Calculated properties

We ran r2SCAN+rVV10 on GdInO3(10-10)/MgF2(110) and found that its work of separation is 1.02 J/m², its shortest distance across is 2.04 Å and its interface dipole is -1.77 eV. We ran r2SCAN+rVV10 on the In(101)–TaN-terminated TaN(10−11) (tungsten carbide type) interface and found that its work of separation is 1.89 J/m², its work of adhesion (at most twice the metal's surface energy) is 1.03 J/m², its contact angle is 0 degrees and its spacing is 2.31 Å. When SrAu2O4(110)/hexagonal BN(0001) is calculated with r2SCAN+rVV10, the work of separation is 0.459 J/m², the shortest distance across is 1.51 Å and the interface dipole is 0.0602 eV. We ran r2SCAN+rVV10 on P63/mmc Hf(10-11) on P63/mcm Sc5Ge3(10-10) and found that its work of separation is 3.11 J/m², its shortest distance across is 2.72 Å and its contact potential is -0.64 eV. When Rh(110)/Ti5Te4(110) is calculated with r2SCAN+rVV10, the work of separation is 2.77 J/m², the shortest distance across is 2.39 Å and the contact potential is 0.644 eV. We ran r2SCAN+rVV10 on Fm-3m HoAs(100) on Fm-3m Ag(100) and found that its work of separation is 1.48 J/m², its shortest distance across is 3.01 Å and its contact potential is -0.27 eV. We ran r2SCAN+rVV10 on P21/m TaSe3(10-1) on Fm-3m Cu(110) and found that its work of separation is 1.07 J/m², its shortest distance across is 2.28 Å and its contact potential is 0.707 eV. When VNi3(001)/Ba2OTe(001) is calculated with r2SCAN+rVV10 (remark: this method failed a lab check: work of separation), the work of separation is 1.19 J/m². We ran r2SCAN+rVV10 on P6422 TaSi2(10-10) on Pm-3m Ca3SnO(110), fit 2 (remark: this method failed a lab check: work of separation) and found that its work of separation is 1.64 J/m². When P63/mmc Nb2AlC(0001) on P-4m2 AlInP2(112) [zincblende (110)], fit 3 is calculated with r2SCAN+rVV10 (remark: this method failed a lab check: work of separation), the work of separation is 3.13 J/m². When a stack of two SrHI monolayers is calculated with r2SCAN+rVV10, the work of separation is 0.250 J/m², the shear stiffness is 24.5 GPa/nm and the gap between the layers' outermost nuclei is 2.90 Å. When Pd3B(001)/TiN(100) is calculated with r2SCAN+rVV10, the work of separation is 2.11 J/m², the shortest distance across is 1.45 Å and the contact potential is 2.16 eV.